{"formula": "monoclinic AlBiCl₆", "sg": "P2₁/c, monoclinic", "xc": "r2SCAN+rVV10", "rigid-layer exfoliation energy [meV/Å²]": 11.8, "bulk layer spacing d [Å]": 4.32, "closest interlayer contact distance [Å]": 3.21}